Compound & Space group & Theory & Remark & Result \\
\hline
Mn$_{4}$V$_{2}$O$_{13}$ & Fmmm, No. 69 & PBE+U & - & cell volume V 880.1 Å³; number of atoms in the cell 76 \\
zinc-blende AlAs & F-43m & PBEsol & - & volume of the unit cell 183.7 Å³; number of formula units Z 4; volume per atom 22.97 Å³ \\
Rb2VGe3O9 & P63/m & PBE+U & - & unit cell volume (Z = 2) 460.2 Å³ \\
ZnSiPBi & I2$_{1}$2$_{1}$2$_{1}$, No. 24 & HSE06 & - & unit cell volume 386.9 Å³; number of atoms in the cell 16; volume per atom 24.18 Å³ \\
FrSmO2 & R-3m & r2SCAN & - & conventional cell volume (hexagonal axes) 243.7 Å³; number of atoms in the cell 12 \\
LaAu2GaSi & P4/nmm & r2SCAN+D3(BJ) & - & volume of the unit cell (10 atoms) 198.3 Å³ \\
BaSnS$_{3}$ & Pnma, No. 62 & r2SCAN+rVV10 & - & volume of the conventional unit cell (Z = 4) 488.6 Å³ \\
WMo & Imma & PET-MAD-S 1.6 (machine-learned potential) & - & volume of the unit cell 127.1 Å³; number of formula units Z 4 \\
Au4Sn3 & I4/mmm & PBEsol & - & unit-cell volume (14 atoms) 294.6 Å³; volume per atom 21.04 Å³ \\
MnGaSbS & R3m & PBEsol & not the ground state & unit cell volume (hexagonal axes, Z = 3) 296.2 Å³ \\
Ru7PtNi2 & P3m1 & r2SCAN & - & unit-cell volume 132.0 Å³; number of formula units Z 1 \\
Fe$_{5}$Ni$_{3}$Pt$_{2}$ & R$\bar{3}$m, No. 166 & EAM (force field) & - & conventional cell volume (hexagonal axes) 349.4 Å³; number of atoms in the cell 30 \\